First-principles data

Crystal, Symmetry, Method, Result
IrPTe, "Pmn2_1, #31", TM, volume of the conventional unit cell (Z = 2) 113.3 Å³
Mn3Si, Fm-3m, MACE-MPA-0 (machine-learned potential), volume of the conventional unit cell (Z = 4) 174.1 Å³; volume per atom 10.88 Å³
Li3H3N2, "Pm, #6", N12, volume of the conventional unit cell 64.08 Å³; number of atoms in the cell 8
LaSi2TaO8, "I-4, #82", r²SCAN+rVV10, volume of the conventional unit cell (Z = 2) 253.4 Å³
Mg2Zn3HgO6, "C2, #5", PBEsol+D3(BJ), volume of the conventional unit cell 245.4 Å³; number of atoms in the cell 24; volume per atom 10.23 Å³
YScAgAu, "P4mm, #99", r²SCAN, volume of the conventional unit cell 85.88 Å³; number of atoms in the cell 4
C4H4Br2O2, "Pbca, #61", r²SCAN+rVV10, volume of the conventional unit cell 613.0 Å³; number of formula units Z 4; volume per atom 12.77 Å³
SrCaAu2In8, Pmm2, r²SCAN, volume of the conventional unit cell (12 atoms) 308.7 Å³; volume per atom 25.72 Å³